Calculated properties

Within DFT (r2SCAN), tetragonal YZnSi (space group I4_1md) is found to have an electric field gradient (EFG) Vzz at silicon nuclei of -0.57 ×10²¹ V/m² and an EFG asymmetry parameter η at the Si site of 0.26.
Within DFT (r2SCAN), monoclinic Sc2Ga3Si2 (space group C2/m) is found to have an electric field gradient (EFG) Vzz at scandium nuclei of -1.20 ×10²¹ V/m², an EFG asymmetry parameter η at the Sc site of 0.89, an absolute value of the nuclear quadrupole coupling constant of scandium of 6.39 MHz, a highest NQR transition frequency for Sc of 1.25 MHz, an electric field gradient (EFG) Vzz at silicon nuclei of 1.25 ×10²¹ V/m² and an EFG asymmetry parameter η at the Si site of 0.83.
Within DFT (r2SCAN), orthorhombic Ti5Nb2Rh (space group Fmm2) is found to have an electric field gradient (EFG) Vzz at niobium nuclei of 4.21 ×10²¹ V/m², an EFG asymmetry parameter η at the Nb site of 0.63, an absolute value of the nuclear quadrupole coupling constant of niobium of 32.6 MHz, a highest NQR transition frequency for Nb of 5.25 MHz, an electric field gradient (EFG) Vzz at rhodium nuclei of -1.83 ×10²¹ V/m² and an EFG asymmetry parameter η at the Rh site of 0.55.
Within DFT (r2SCAN), orthorhombic LaPd10Cu2 (space group Fmmm) is found to have an electric field gradient (EFG) Vzz at copper nuclei of 1.84 ×10²¹ V/m², an EFG asymmetry parameter η at the Cu site of 0.23, an absolute value of the nuclear quadrupole coupling constant of copper of 9.79 MHz and a highest NQR transition frequency for Cu of 4.94 MHz.
Within DFT (r2SCAN), monoclinic TiTaRh (space group C2/m) is found to have an electric field gradient (EFG) Vzz at titanium nuclei of 1.22 ×10²¹ V/m², an EFG asymmetry parameter η at the Ti site of 0.13, an absolute value of the nuclear quadrupole coupling constant of titanium of 7.28 MHz, a highest NQR transition frequency for Ti of 1.56 MHz, an electric field gradient (EFG) Vzz at tantalum nuclei of 9.38 ×10²¹ V/m² and an EFG asymmetry parameter η at the Ta site of 0.03.
orthorhombic ordered LaGe0.5Si1.5 (space group Imm2) was studied in DFT (r2SCAN), where its electric field gradient (EFG) Vzz at germanium nuclei equals -9.89 ×10²¹ V/m², its EFG asymmetry parameter η at the Ge site equals 0.65, its absolute value of the nuclear quadrupole coupling constant of germanium equals 46.9 MHz and its highest NQR transition frequency for Ge equals 7.54 MHz.
Within DFT (r2SCAN), rhombohedral Rb2LiAl3H12 (space group R-3m) is found to have an electric field gradient (EFG) Vzz at rubidium nuclei of 0.086 ×10²¹ V/m², an EFG asymmetry parameter η at the Rb site of 0.00, an absolute value of the nuclear quadrupole coupling constant of rubidium of 0.277 MHz, a highest NQR transition frequency for Rb of 0.139 MHz, an electric field gradient (EFG) Vzz at lithium nuclei of -0.008 ×10²¹ V/m² and an EFG asymmetry parameter η at the Li site of 0.00.
Within DFT (r2SCAN), tetragonal Sr2Ag3In4Ge (space group P-4m2) is found to have an electric field gradient (EFG) Vzz at strontium nuclei of 2.38 ×10²¹ V/m², an EFG asymmetry parameter η at the Sr site of 0.94, an absolute value of the nuclear quadrupole coupling constant of strontium of 17.6 MHz, a highest NQR transition frequency for Sr of 2.71 MHz, an electric field gradient (EFG) Vzz at germanium nuclei of -6.35 ×10²¹ V/m² and an EFG asymmetry parameter η at the Ge site of 0.00.
Within r2SCAN+U+rVV10, monoclinic NiRe2O8 (nickel(II) perrhenate) (space group C2/m) is found to have an electric field gradient (EFG) Vzz at nickel nuclei of -0.89 ×10²¹ V/m², an EFG asymmetry parameter η at the Ni site of 0.16, an absolute value of the nuclear quadrupole coupling constant of nickel of 3.49 MHz, a highest NQR transition frequency for Ni of 1.75 MHz, an electric field gradient (EFG) Vzz at rhenium nuclei of 7.88 ×10²¹ V/m² and an EFG asymmetry parameter η at the Re site of 0.99.
Within DFT (r2SCAN), monoclinic CuNb3O8 (space group P2_1/c) is found to have an electric field gradient (EFG) Vzz at copper nuclei of -0.69 ×10²¹ V/m², an EFG asymmetry parameter η at the Cu site of 0.38, an absolute value of the nuclear quadrupole coupling constant of copper of 3.65 MHz and a highest NQR transition frequency for Cu of 1.87 MHz.
tetragonal Mg2IrAg2 (space group I4/mmm) was studied in DFT (r2SCAN), where its electric field gradient (EFG) Vzz at magnesium nuclei equals 0.86 ×10²¹ V/m², its EFG asymmetry parameter η at the Mg site equals 0.00, its absolute value of the nuclear quadrupole coupling constant of magnesium equals 4.12 MHz, its highest NQR transition frequency for Mg equals 1.24 MHz, its electric field gradient (EFG) Vzz at silver nuclei equals -3.94 ×10²¹ V/m² and its EFG asymmetry parameter η at the Ag site equals 0.00.
Within DFT (r2SCAN), orthorhombic Hf6RuZn5 (space group Cmmm) is found to have an electric field gradient (EFG) Vzz at ruthenium nuclei of 2.17 ×10²¹ V/m², an EFG asymmetry parameter η at the Ru site of 0.01, an absolute value of the nuclear quadrupole coupling constant of ruthenium of 24.1 MHz and a highest NQR transition frequency for Ru of 7.24 MHz.
Within DFT (r2SCAN), Mg6PdSn2 (space group P-62m) is found to have an electric field gradient (EFG) Vzz at palladium nuclei of 3.53 ×10²¹ V/m², an EFG asymmetry parameter η at the Pd site of 0.00, an absolute value of the nuclear quadrupole coupling constant of palladium of 56.3 MHz, a highest NQR transition frequency for Pd of 16.9 MHz, an electric field gradient (EFG) Vzz at tin nuclei of 21.5 ×10²¹ V/m² and an EFG asymmetry parameter η at the Sn site of 0.00.
Within DFT (r2SCAN), trigonal RaHfTeO6 (space group P-31c) is found to have an electric field gradient (EFG) Vzz at tellurium nuclei of -0.162 ×10²¹ V/m², an EFG asymmetry parameter η at the Te site of 0.00, an electric field gradient (EFG) Vzz at oxygen nuclei of 10.0 ×10²¹ V/m², an EFG asymmetry parameter η at the O site of 0.12, an absolute value of the nuclear quadrupole coupling constant of oxygen of 6.19 MHz and a highest NQR transition frequency for O of 1.85 MHz.
tetragonal RbTlVCl4 (space group I4mm) was studied in r2SCAN+U+rVV10, where its electric field gradient (EFG) Vzz at vanadium nuclei equals -1.22 ×10²¹ V/m², its EFG asymmetry parameter η at the V site equals 0.00, its absolute value of the nuclear quadrupole coupling constant of vanadium equals 1.54 MHz and its highest NQR transition frequency for V equals 0.329 MHz.
Within DFT (r2SCAN), monoclinic Pd8Ge2Se (space group C2/m) is found to have an electric field gradient (EFG) Vzz at germanium nuclei of -1.62 ×10²¹ V/m², an EFG asymmetry parameter η at the Ge site of 0.29, an absolute value of the nuclear quadrupole coupling constant of germanium of 7.69 MHz, a highest NQR transition frequency for Ge of 1.27 MHz, an electric field gradient (EFG) Vzz at selenium nuclei of 2.77 ×10²¹ V/m² and an EFG asymmetry parameter η at the Se site of 0.24.